- Sc2NTe [R-3m]: r²SCAN elastic stiffness constant C11 197 GPa, elastic stiffness constant C12 65.2 GPa, elastic stiffness constant C13 74.7 GPa, elastic stiffness constant C33 217 GPa, elastic stiffness constant C44 75.0 GPa, elastic stiffness constant C14 4.8 GPa
- La2AgAuIn6 [P4mm], 1/1 SL: LDA (remark: doubtful: it includes the strain energy of another functional's geometry) enthalpy of formation -0.46 eV per atom
- Ba2Pt [P-3m1]: r2SCAN+rVV10 Ba quadrupolar asymmetry parameter ηQ 0.00
- Ni16Pt16Ge6Si24BAs(001) surface [P1], non-spin-polarized: r²SCAN surface formation energy 0.89 J m-2
- AgCuCdSiSe4 [I-4], lattice fixed to that of AgCuZnSiSe4: AM05 calculated bandgap 0.53 eV
- L21 Co2FeSi, substitutional Li on the Fe site (LiFe), 1/8 substitution: r²SCAN cell parameter a 5.574 Å, average nearest-neighbor distance at the 8-coordinate dopant site 2.450 Å, volumetric strain based on volume per atom -1.287 %
- barium hexafluorotitanate [R-3m]: r²SCAN enthalpy of formation -3.97 eV per atom
- Ti8Ir2Ga [C2/m], (100) surface, 11.3 Å film: r²SCAN surface formation energy 2.41 J m-2